Compound	Space group	Functional	Result	experiment
TiNbI5	#2	r2SCAN+D4	density 5.53 g/cc	-
Na3Pd2Hg3	#122	r2SCAN	density 9.20 g/cc; crystal binding energy relative to isolated atoms 1.83 eV per atom; density of states at the Fermi level 0.33 per eV per atom	-
NaHf3HF12	#15	r2SCAN	density 7.13 g/cc; crystal binding energy relative to isolated atoms 5.51 eV per atom	-
Rb2NbVH6	P-3m1	r2SCAN+rVV10	density 3.19 g/cc; decomposition energy ΔEd (compound minus competing phases) 89 meV/atom; crystal binding energy relative to isolated atoms 2.96 eV per atom	-
LiMnTiCl6	P312	r2SCAN+U+rVV10	density 2.70 g/cc	-
BeMnAlO4	#62	r2SCAN+U	density 4.15 g/cc	-
NaBa2PuO6	#14	r2SCAN	density 6.74 g/cc; decomposition energy ΔEd (compound minus competing phases) -81 meV/atom; crystal binding energy relative to isolated atoms 5.34 eV per atom	-
Y3ScSb4	#221	PBEsol	density 5.984 g/cc; mean nearest-neighbour (NN) spacing 3.026 angstrom; a-axis lattice constant 6.052 angstrom; average distance between Y and its 6 nearest neighbours 3.026 angstrom; average distance between Sc and its 6 nearest neighbours 3.026 angstrom	-
Ba3N2H4	#166	r2SCAN+rVV10	density 4.58 g/cc; decomposition energy ΔEd (compound minus competing phases) 52 meV/atom; crystal binding energy relative to isolated atoms 3.54 eV per atom	-
CsAgF2	#152	r2SCAN	density 5.13 g/cc; decomposition energy ΔEd (compound minus competing phases) 54 meV/atom; crystal binding energy relative to isolated atoms 3.32 eV per atom	-
K3Cu2FeO4	#86	r2SCAN	density 3.11 g/cc; decomposition energy ΔEd (compound minus competing phases) 135 meV/atom; crystal binding energy relative to isolated atoms 3.88 eV per atom	-
RbAuN4	#139	r2SCAN	density 3.44 g/cc; decomposition energy ΔEd (compound minus competing phases) 119 meV/atom; crystal binding energy relative to isolated atoms 3.92 eV per atom	-
P8O17	Pm	r2SCAN	density 2.59 g/cc; decomposition energy ΔEd (compound minus competing phases) 71 meV/atom; crystal binding energy relative to isolated atoms 4.96 eV per atom	-
Zn2PI	#122	r2SCAN	density 4.66 g/cc; decomposition energy ΔEd (compound minus competing phases) -12 meV/atom; crystal binding energy relative to isolated atoms 2.35 eV per atom	-
BaPt2Al4Sn	#99	r2SCAN	density 7.47 g/cc; decomposition energy ΔEd (compound minus competing phases) 115 meV/atom; crystal binding energy relative to isolated atoms 4.70 eV per atom; density of states at the Fermi level 0.39 per eV per atom	-
NaSi3BO8	#2	r2SCAN	density 2.78 g/cc; decomposition energy ΔEd (compound minus competing phases) 0 meV/atom; crystal binding energy relative to isolated atoms 6.25 eV per atom	density = 2.78 g/cm³ (reedmergnerite, measured specific gravity)